DFT results

Compound; Theory; Result
film of rhombohedral BiFeO₃ (112̄0) on orthorhombic Sb₂Se₃ (100); r²SCAN+rVV10 with HSE06 band edges; "band offset VBM(BiFeO₃) − VBM(Sb₂Se₃) -1.48 eV; band offset CBM(BiFeO₃) − CBM(Sb₂Se₃) 0.559 eV"
film of cubic BaO (100) on tetragonal BaTiO₃ (100), coincidence cell 3; r²SCAN+rVV10 with HSE06 band edges; "band offset VBM(BaO) − VBM(BaTiO₃) -0.0335 eV; band offset CBM(BaO) − CBM(BaTiO₃) -0.0911 eV"
film of cubic KBr (110) on orthorhombic BiInO₃ (100); r²SCAN+rVV10 with HSE06 band edges; "band offset VBM(KBr) − VBM(BiInO₃) -0.781 eV; band offset CBM(KBr) − CBM(BiInO₃) 0.896 eV"
film of cubic Li₂Te (111) on orthorhombic La₃TaO₇ (110); r²SCAN+rVV10 with HSE06 band edges; "band offset VBM(Li₂Te) − VBM(La₃TaO₇) 1.71 eV; band offset CBM(Li₂Te) − CBM(La₃TaO₇) -0.30 eV"
Fm-3m CaSe(100) on Ibam SiSe2(110), fit 2; r²SCAN+rVV10 with HSE06 band edges; "band offset VBM(CaSe) − VBM(SiSe₂) 1.68 eV; band offset CBM(CaSe) − CBM(SiSe₂) 1.87 eV"
film of cubic AlSb (110) on β-SiB₃ (010); r²SCAN+rVV10 with HSE06 band edges; "band offset VBM(AlSb) − VBM(SiB₃) 0.55 eV; band offset CBM(AlSb) − CBM(SiB₃) -0.08 eV"
film of orthorhombic LiC (011) on cubic C (100); r²SCAN+rVV10 with HSE06 band edges; "band offset VBM(LiC) − VBM(C) -2.88 eV; band offset CBM(LiC) − CBM(C) -3.54 eV"
film of SnSe (100) [Pnma] on cubic GaAs (111)B; r²SCAN+rVV10 with HSE06 band edges; "band offset VBM(SnSe) − VBM(GaAs) -0.376 eV; band offset CBM(SnSe) − CBM(GaAs) -0.699 eV"
film of orthorhombic SrZnO₂ (001) on InSe (0001) [P6̄m2]; r²SCAN+rVV10 with HSE06 band edges; "band offset VBM(SrZnO₂) − VBM(InSe) -0.29 eV; band offset CBM(SrZnO₂) − CBM(InSe) 2.46 eV"
film of hexagonal CdS (112̄0) on monoclinic Ta₂O₅ (111); r²SCAN+rVV10 with HSE06 band edges; "band offset VBM(CdS) − VBM(Ta₂O₅) 1.42 eV; band offset CBM(CdS) − CBM(Ta₂O₅) -1.07 eV"
film of cubic GaAs (100) on cubic RbF (100); r²SCAN+rVV10 with HSE06 band edges; "band offset VBM(GaAs) − VBM(RbF) 5.13 eV; band offset CBM(GaAs) − CBM(RbF) -1.30 eV"
film of tetragonal InGaP₂ (100) [zincblende (110)] on orthorhombic Sr₂In₂O₅ (100); r²SCAN+rVV10 with HSE06 band edges; "band offset VBM(InGaP₂) − VBM(Sr₂In₂O₅) 0.89 eV; band offset CBM(InGaP₂) − CBM(Sr₂In₂O₅) 0.37 eV"